First-principles data

* monoclinic Sr2Ge3O8 (No. 12), nitrogen at the oxygen position, site 4i at 0.09 0 0.4: HSE06 charge-state transition level (+/0) referenced to the VBM 0.73 eV, donor ionization energy (+/0) 3.93 eV, acceptor ionization energy (0/−) 1.96 eV, charge-state transition level (0/−) under the CBM 2.70 eV
* tetragonal Ca2NF (No. 141): r²SCAN m_h (∥ ab) 0.99 mₑ, hole effective mass along the c axis 1.8 mₑ
* hexagonal niobium aluminum carbide (Nb4AlC3) (No. 194): r²SCAN G 154 GPa, elastic modulus 376 GPa; vs measured: shear modulus = 127 GPa (413 MAX phase), Young's modulus = 306 GPa (413 MAX phase)
* tetragonal strontium titanium nitride (SrTiN2) (No. 129), niobium at the titanium position: DD-RSH-CAM (remark: further charges may be stable) charge-state transition level (+/0) referenced to the VBM 2.34 eV, donor ionization energy (+/0) 0.00 eV
* tetragonal strontium palladium silver antimonide (SrPdAgSb2) (No. 119): r2SCAN+rVV10 N(E_F) 0.24 per eV per atom
* tetragonal CuGaGeS4 (No. 82), p-type transport: r2SCAN+SOC Seebeck coefficient (1e+18 cm⁻³ doping, 300 K) 709 uV/K, Seebeck coefficient (1e+19 cm⁻³ doping, 300 K) 511 uV/K, Seebeck coefficient (1e+20 cm⁻³ doping, 300 K) 316 uV/K, Seebeck coefficient (1e+21 cm⁻³ doping, 300 K) 142 uV/K
* Zr5Ga (Cmmm), (010) surface, ending in 2 Zr over ZrGa: r²SCAN surface energy per unit area 1.72 J m-2
* SnGe (I212121): r²SCAN theoretical VBM–CBM gap 0.00 eV
* Y2CdS4 thiospinel: r2SCAN+SOC Δ_SO 0.091 eV, valence-band spin splitting Δ_v 0.00 meV, valence-band spin-splitting strength α_v 0.00 eV Å, magnitude of the conduction-band spin splitting 0.00 meV, conduction-band spin-splitting coefficient α 0.00 eV Å
* triclinic C20H16Cd2N10O16 (No. 2): r2SCAN+rVV10 elastic stiffness constant C44 19.3 GPa, elastic stiffness constant C55 10.8 GPa, elastic stiffness constant C66 20.1 GPa, elastic stiffness constant C14 2.0 GPa, elastic stiffness constant C15 2.1 GPa, elastic stiffness constant C16 -11.0 GPa
* monoclinic lanthanum ruthenium telluride (La6Ru3Te) (No. 11): r²SCAN number of 5s electrons per tellurium atom in filled states 1.7, occupied Te 5s band centre relative to E_F -11.71 eV, number of 5p electrons per tellurium atom in filled states 4.5, occupied Te 5p band centre relative to E_F -3.48 eV
* orthorhombic Mg2In intermetallic (No. 59): r²SCAN unscreened Drude plasma frequency ħω_p 6.73 eV, lowest of the three principal unscreened plasma energies 5.70 eV, lowest bulk plasmon energy 11.46 eV, Q_LSP (−ε′/ε″) at 633 nm 1.0, percentage of solar radiation absorbed by an opaque slab 22 %, daylight transmittance of a 10 nm film 12 %
* monoclinic barium yttrium silver oxide (BaYAgO3) (No. 11): r2SCAN shifted to the HSE06 gap direct absorption edge (α = 1 μm⁻¹) 3.77 eV, theoretical offset of the absorption onset above the band gap 0.30 eV, direct absorption edge (α = 10 μm⁻¹) 4.13 eV, direct absorption coefficient at 589 nm 0.00 per μm, theoretical maximum power conversion efficiency of a 0.5 μm thick solar cell from direct absorption 0.3 %
* eulytite-type Bi4Ge3O12(110) on top of cubic CdSe(110): r2SCAN+rVV10 shortest film–substrate distance 2.20 Å
* crystalline MoTiN2/HfO2 interface: r²SCAN (remark: a learned potential made the glass) work function of the separated electrode 3.148 eV, work of adhesion W_ad for rigid separation 2.090 J m-2
* orthorhombic bismuth tin selenide (Bi2Sn6Se9) (No. 63): r2SCAN+rVV10 effective mass of electrons 0.17 mₑ